formula; symmetry; theory; result
CsI₄KRb₂; Cmmm; DFT (LDA); "volume of the conventional unit cell 705.2 Å³; number of formula units Z 2"
rock-salt vanadium nitride; Fm3̄m; revPBE; "conventional cell volume (8 atoms) 71.45 Å³; volume per atom 8.931 Å³"
Se₃SnZr; P2₁/m; rev-vdW-DF2; "conventional cell volume 274.8 Å³; number of atoms in the cell 10"
inverse Heusler CoMn₂Si; F4̄3m; PET-OMat-S (machine-learned potential); "unit cell volume (Z = 4) 178.4 Å³; volume per atom 11.15 Å³"
Ag₂Se₄SiSr; I4̄2m; DFT-PBEsol; "cell volume 386.5 Å³; number of formula units Z 2"
B₂Ir₂Sr; Fddd; HSE12s; "cell volume (40 atoms) 602.0 Å³; volume per atom 15.05 Å³"
Tl3AsSeS3; P63; r²SCAN+rVV10; conventional cell volume (Z = 2) 470.9 Å³
Cu2Ga4O7; C2/m; r²SCAN+U+rVV10; "unit cell volume (Z = 4) 560.6 Å³; volume per atom 10.78 Å³"
CaIn₂O₆Sn; R3̄; SevenNet-0 (machine-learned potential); "unit cell volume (hexagonal axes, 30 atoms) 446.1 Å³; volume per atom 14.87 Å³"
Mg3Cd2O5; R-3m; MS0; "unit cell volume (hexagonal axes) 325.7 Å³; number of atoms in the cell 30"
Cd₂SeTe; P4̄m2; r²SCAN+rVV10; "volume of the conventional unit cell 376.3 Å³; number of atoms in the cell 12"
Ga4B39N32; P-3m1; DFT-r2SCAN; "unit-cell volume (75 atoms) 772.5 Å³; volume per atom 10.30 Å³"
MnO₆Pb₂Re; I4mm; r²SCAN+U; conventional cell volume (20 atoms) 278.6 Å³
Au₂Bi₂Cl₂NP; R3m; rVV10; unit cell volume (hexagonal axes, 24 atoms) 597.7 Å³
LaLiRhSb; F4̄3m; DFT-r2SCAN; "unit-cell volume 320.3 Å³; number of formula units Z 4"
tricalcium phosphate; R3̄; DFT-r2SCAN; volume of the conventional unit cell (hexagonal axes, Z = 3) 444.2 Å³
Br₂HK; C2/c; DFT-PBEsol; "unit cell volume (Z = 4) 489.7 Å³; volume per atom 30.61 Å³"
Cs₃N₄O₈Ti₈; P3̄m1; DFT-r2SCAN; cell volume V (Z = 1) 300.4 Å³
LaMg₂Pd₂; Fmmm; r²SCAN+SOC; "cell volume 429.8 Å³; number of formula units Z 4"
SeTe₄Zn₅; I4̄; DFT-PBEsol; "conventional cell volume (20 atoms) 534.3 Å³; volume per atom 26.71 Å³"
face-centered cubic silver; -; DFT-PBEsol; "conventional cell volume 66.59 Å³; number of atoms in the cell 4; volume per atom 16.65 Å³"
tantalum disilicide; Cmcm; DFT (LDA); "unit-cell volume 173.5 Å³; number of atoms in the cell 12"
NaSc5Ir4Ag2; I4/mmm; DFT-r2SCAN; "unit cell volume 880.3 Å³; number of atoms in the cell 48; volume per atom 18.34 Å³"
Cs2AuIF8; Immm; DFT-r2SCAN; "conventional cell volume (Z = 2) 471.1 Å³; volume per atom 19.63 Å³"